DFT results

NbTe2 (P-6m2) was studied in r2SCAN+rVV10, where its ⟨q_Bader⟩(Nb) equals 1.21 e and its ⟨q_Bader⟩(Te) equals -0.60 e.
La3Rh2Si3 (Cmcm) was studied in r2SCAN, where its ⟨q_Bader⟩(La) equals 1.39 e, its ⟨q_Bader⟩(Rh) equals -1.16 e and its ⟨q_Bader⟩(Si) equals -0.62 e.
Within r2SCAN, Ca1 Y1 Zn2 (Fm-3m, #225) is found to have a ⟨q_Bader⟩(Ca) of 1.30 e, a ⟨q_Bader⟩(Y) of 1.44 e and a ⟨q_Bader⟩(Zn) of -1.37 e.
Cd1 Rh1 Tb4 (F-43m, #216) was studied in r2SCAN, where its ⟨q_Bader⟩(Tb) equals 0.93 e, its ⟨q_Bader⟩(Rh) equals -2.34 e and its ⟨q_Bader⟩(Cd) equals -1.36 e.
Within r2SCAN, As3 Co6 Mg1 P1 (Amm2, #38) is found to have a ⟨q_Bader⟩(Mg) of 1.67 e, a ⟨q_Bader⟩(Co) of 0.11 e, a ⟨q_Bader⟩(As) of -0.55 e and a ⟨q_Bader⟩(P) of -0.69 e.
Within r2SCAN+rVV10, As1 Se2 Te1 Y4 (P2/m, #10) is found to have a ⟨q_Bader⟩(Y) of 1.70 e, a ⟨q_Bader⟩(As) of -2.03 e, a ⟨q_Bader⟩(Te) of -1.49 e and a ⟨q_Bader⟩(Se) of -1.65 e.
Within r2SCAN+rVV10, Br8 Cs1 K2 Os1 (P2/m, #10) is found to have a ⟨q_Bader⟩(Cs) of 0.86 e, a ⟨q_Bader⟩(K) of 0.85 e, a ⟨q_Bader⟩(Os) of 1.14 e and a ⟨q_Bader⟩(Br) of -0.46 e.
O8 P2 Ti1 Y1 (C2, #5) was studied in r2SCAN+U, where its ⟨q_Bader⟩(Y) equals 2.37 e, its ⟨q_Bader⟩(Ti) equals 2.14 e, its ⟨q_Bader⟩(P) equals 3.89 e and its ⟨q_Bader⟩(O) equals -1.54 e.
Within r2SCAN+rVV10, K1 Sc1 Te3 Zn1 (Cmcm, #63) is found to have a ⟨q_Bader⟩(K) of 0.81 e, a ⟨q_Bader⟩(Zn) of 0.52 e, a ⟨q_Bader⟩(Sc) of 1.71 e and a ⟨q_Bader⟩(Te) of -1.01 e.
Within r2SCAN, Mn2 N6 Pu3 (I4/mmm, #139) is found to have a ⟨q_Bader⟩(Mn) of 1.48 e, a ⟨q_Bader⟩(Pu) of 1.98 e and a ⟨q_Bader⟩(N) of -1.48 e.
Rh1 Sc3 (Pnma, #62) was studied in r2SCAN, where its ⟨q_Bader⟩(Sc) equals 1.06 e and its ⟨q_Bader⟩(Rh) equals -3.18 e.
KNaZnO2 (C2/c) was studied in r2SCAN, where its ⟨q_Bader⟩(K) equals 0.81 e, its ⟨q_Bader⟩(Na) equals 0.84 e, its ⟨q_Bader⟩(Zn) equals 1.16 e and its ⟨q_Bader⟩(O) equals -1.41 e.
Hf5 Sc2 Zr5 (C2/m, #12) was studied in r2SCAN, where its ⟨q_Bader⟩(Sc) equals 1.20 e, its ⟨q_Bader⟩(Hf) equals -0.48 e and its ⟨q_Bader⟩(Zr) equals 0.00 e.
Within r2SCAN, Co1 La6 Ru1 Sn2 (I4/mmm, #139) is found to have a ⟨q_Bader⟩(La) of 1.13 e, a ⟨q_Bader⟩(Co) of -1.34 e, a ⟨q_Bader⟩(Ru) of -1.48 e and a ⟨q_Bader⟩(Sn) of -1.98 e.
Au1 N1 Ti2 Zr1 (P4/mmm, #123) was studied in r2SCAN, where its ⟨q_Bader⟩(Zr) equals 1.69 e, its ⟨q_Bader⟩(Ti) equals 1.36 e, its ⟨q_Bader⟩(Au) equals -2.38 e and its ⟨q_Bader⟩(N) equals -2.04 e.
Ir1 Nb6 Sb1 (Pm-3, #200) was studied in r2SCAN, where its ⟨q_Bader⟩(Nb) equals 0.56 e, its ⟨q_Bader⟩(Ir) equals -2.13 e and its ⟨q_Bader⟩(Sb) equals -1.21 e.
Within r2SCAN, Ga3 Mg6 Pd1 (P21/m, #11) is found to have a ⟨q_Bader⟩(Mg) of 1.47 e, a ⟨q_Bader⟩(Pd) of -2.75 e and a ⟨q_Bader⟩(Ga) of -2.02 e.
Within r2SCAN, N2 Ti1 Zn1 (I-42d, #122) is found to have a ⟨q_Bader⟩(Zn) of 1.11 e, a ⟨q_Bader⟩(Ti) of 2.02 e and a ⟨q_Bader⟩(N) of -1.57 e.
Within r2SCAN+rVV10, Mo2 Se1 Te3 (P3m1, #156) is found to have a ⟨q_Bader⟩(Mo) of 0.77 e, a ⟨q_Bader⟩(Te) of -0.32 e and a ⟨q_Bader⟩(Se) of -0.59 e.
Within r2SCAN, Fe1 Ga2 Mn1 Ru4 (P4/mmm, #123) is found to have a ⟨q_Bader⟩(Mn) of 0.76 e, a ⟨q_Bader⟩(Fe) of 0.60 e, a ⟨q_Bader⟩(Ru) of -0.55 e and a ⟨q_Bader⟩(Ga) of 0.42 e.
Cu9 La1 Zn2 (I41/amd, #141) was studied in r2SCAN, where its ⟨q_Bader⟩(La) equals 1.57 e, its ⟨q_Bader⟩(Cu) equals -0.19 e and its ⟨q_Bader⟩(Zn) equals 0.07 e.
Within r2SCAN+rVV10, Fr2PS5 (P-1) is found to have a ⟨q_Bader⟩(Fr) of 0.84 e, a ⟨q_Bader⟩(P) of 1.65 e and a ⟨q_Bader⟩(S) of -0.67 e.
Al5 Co4 Ru1 (P4/mmm, #123) was studied in r2SCAN, where its ⟨q_Bader⟩(Co) equals -1.92 e, its ⟨q_Bader⟩(Ru) equals -2.34 e and its ⟨q_Bader⟩(Al) equals 2.01 e.
Within r2SCAN, C1 Mg2 Rh6 (Fm-3m, #225) is found to have a ⟨q_Bader⟩(Mg) of 1.63 e, a ⟨q_Bader⟩(Rh) of -0.43 e and a ⟨q_Bader⟩(C) of -0.66 e.